Calculated properties

Within PBE, Li6TmIr2 in P-3m1 is found to have a cell volume (9 atoms) of 150.8 Å³. ScZrTaB6 in P-6m2 was studied in r2SCAN, where its conventional cell volume equals 87.12 Å³ and its number of atoms in the cell equals 9. Zr3VRu4 in P4/mmm was studied in r2SCAN, where its volume of the unit cell (8 atoms) equals 131.0 Å³. Within PET-OMAD-S (machine-learned potential), Ga3N2P in P3m1 is found to have a volume of the conventional unit cell (Z = 2) of 167.0 Å³. Within r2SCAN+SOC, Ag3BiS4 in I-42m is found to have a volume of the conventional unit cell of 398.7 Å³, a number of formula units Z of 2 and a volume per atom of 24.92 Å³. FeCu8 in I4/mmm was studied in EAM (force field) (remark: not the ground state), where its unit cell volume equals 213.4 Å³ and its number of atoms in the cell equals 18. CsH2AsO4 in P2_1/m was studied in MACE-MPA-0 (machine-learned potential), where its unit-cell volume (16 atoms) equals 267.0 Å³. AlPt2Si2 in C2/m was studied in PBEsol, where its volume of the unit cell (10 atoms) equals 159.5 Å³.